Simulation summary

crystal & space group & functional & remark & formation energy from the elements [eV/atom] & measured \\
\hline
TiAl & Cmcm & r²SCAN & - & -0.39 & TiAl (P4/mmm): formation enthalpy = -17.4 kcal/mol (298 K) \\
TiVMo$_{2}$O$_{6}$ & R3 & r²SCAN & - & -2.35 & - \\
KCr$_{2}$F$_{6}$ & Cm & PBE+U & - & -3.01 & - \\
TlNbO$_{3}$ & Ima2 & r²SCAN & - & -2.33 & - \\
Ge7Sb2Se10 & Cm & rev-vdW-DF2 & - & -0.25 & - \\
CsVO$_{2}$(SeO$_{3}$) & P2$_{1}$ & r²SCAN & - & -1.90 & - \\
Ni2GaAs & Pmn21 & GGA-PBEsol & doubtful: it includes the strain energy of another functional's geometry & -0.37 & - \\
KAg$_{2}$AuO$_{2}$ & Ibam & r²SCAN & - & -0.51 & - \\
Tl$_{2}$Sb & I4/mcm & r²SCAN & - & 0.02 & - \\
MnCoNi & P4/nmm & r²SCAN & - & -0.13 & - \\
Ca$_{2}$Tl$_{5}$Sb & P4/mmm & r²SCAN & - & -0.35 & - \\
Mn$_{2}$CrCl$_{6}$ & C2/m & r2SCAN+U+rVV10 & - & -1.50 & - \\
Ba$_{2}$BiCoO$_{6}$ & I4/mmm & r2SCAN+U & - & -2.00 & - \\
SrMgS2 & R-3m & GGA-PBEsol & - & -1.79 & - \\
Re2Ni3Ir4 & P4/mmm & r²SCAN & - & -0.11 & - \\
YCuOS & P4/nmm & r2SCANh & - & -2.29 & - \\